DFT results

crystal, space group, functional, remark, result
tetragonal scandium manganese phosphide ScMnP, "P4/nmm, tetragonal", DFT (r2SCAN), -, cell volume (6 atoms) 92.40 Å³; volume per atom 15.40 Å³
β-PbO₂, -, DFT (r2SCAN), -, volume of the conventional unit cell 85.10 Å³; number of formula units Z 2
Na3AlF6, Fm-3m, PET-OMat-S (machine-learned potential), -, volume of the unit cell (40 atoms) 515.1 Å³; volume per atom 12.88 Å³
trigonal Na₂MgAl₁₀O₁₆F₂, "P3m1, trigonal", DFT (r2SCAN), -, cell volume 353.7 Å³; number of atoms in the cell 31
tetragonal copper gallium oxide CuGa₂O₄, "I4₁/amd, tetragonal", r2SCAN+U, -, cell volume 285.9 Å³; number of formula units Z 4; volume per atom 10.21 Å³
orthorhombic GaAl₂PSb₂, "Imm2, orthorhombic", PET-OMat-S+D3(BJ) (machine-learned potential), -, cell volume V 309.6 Å³; number of atoms in the cell 12
monoclinic In₂TeSe, "Cm, monoclinic", rev-vdW-DF2, -, unit cell volume 529.3 Å³; number of formula units Z 4
Ti3Ni, P4/mmm, PET-OMat-S (machine-learned potential), -, unit cell volume (Z = 1) 61.00 Å³; volume per atom 15.25 Å³
tetragonal In₂GePo, "I4̄2d, tetragonal", r2SCAN+rVV10, -, cell volume V 537.4 Å³; number of formula units Z 4
CrMo3B4, Cm, DFT (r2SCAN), -, unit cell volume (Z = 2) 157.9 Å³
hexagonal YFe₃GaBi intermetallic, "P6̄m2, hexagonal", SevenNet-l3i5 (machine-learned potential), not the ground state, cell volume 114.1 Å³; number of atoms in the cell 6
cubic MgTaIrZn intermetallic, "F4̄3m, cubic", MACE-MPA-0 (machine-learned potential), -, cell volume V 254.2 Å³; number of atoms in the cell 16
orthorhombic cesium gold antimonide Cs₂AuSb, "Cmcm, orthorhombic", DFT-PBE, -, cell volume V 706.2 Å³; number of formula units Z 4
Zn4O3S, I-42m, DFT (r2SCAN), -, volume of the conventional unit cell (16 atoms) 215.4 Å³; volume per atom 13.46 Å³
Sn2CGe, P63mc, hybrid DFT (HSE06), -, volume of the unit cell (8 atoms) 174.8 Å³
tetragonal Sr₈Hf₃Ge₅O₂₄, "I4₁/a, tetragonal", DFT (r2SCAN), -, unit cell volume 2298 Å³; number of atoms in the cell 160; volume per atom 14.36 Å³
orthorhombic Y₂Ga₄ScAlN₈, "Amm2, orthorhombic", DFT (r2SCAN), -, cell volume 420.6 Å³; number of atoms in the cell 32
Ta2Cd, I4/mmm, DFT-PBEsol, -, unit cell volume (Z = 2) 110.7 Å³; volume per atom 18.45 Å³
rhombohedral BaGeF₆, "R3̄m, rhombohedral", DFT (r2SCAN), -, "cell volume V (hexagonal axes, Z = 3) 333.1 Å³; volume per atom 13.88 Å³"
trigonal Co₂Cu₄Al₉ intermetallic, "P3̄m1, trigonal", DFT (r2SCAN), -, volume of the unit cell 211.0 Å³; number of atoms in the cell 15
orthorhombic K₂GeAs₂, "Ibam, orthorhombic", DFT (r2SCAN), -, volume of the conventional unit cell 617.8 Å³; number of atoms in the cell 20
tetragonal K₂Mg₂SbBi, "P4mm, tetragonal", DFT-PBEsol, -, volume of the conventional unit cell 192.8 Å³; number of atoms in the cell 6; volume per atom 32.13 Å³
cubic nickel palladium carbide Ni₃PdC, "Pm3̄m, cubic", rSCAN, -, volume of the conventional unit cell 53.44 Å³; number of formula units Z 1; volume per atom 10.69 Å³
orthorhombic La₅Ga₂Bi₂ intermetallic, "Cmce, orthorhombic", r2SCAN+rVV10, -, volume of the unit cell (Z = 4) 1161 Å³